Computed values

HfMoSi (Pnma) by PET-OMat-S (machine-learned potential) -> volume of the unit cell 199.4 Å³, number of formula units Z 4, volume per atom 16.62 Å³
Co$_{2}$AlSi (P4/mmm) by r2SCAN -> volume of the unit cell (4 atoms) 43.27 Å³
CrNbO$_{3}$ (R-3) by PBEsol -> volume of the unit cell (hexagonal axes) 311.3 Å³, number of formula units Z 6
Ga$_{3}$PAs$_{2}$ (Imm2) by BLYP -> volume of the unit cell (12 atoms) 288.1 Å³, volume per atom 24.01 Å³